## TaRu₂ [Cmmm]
DFT (r2SCAN) results
energy above hull (E_hull): 90 meV per atom
cohesive energy: 7.12 eV/atom
D(EF): 0.95 per eV per atom
bare electronic specific heat coefficient γ: 6.69 mJ/(mol K²)
ρ: 14.18 g/cm^3
ΔEf with SOC: -0.271 eV/atom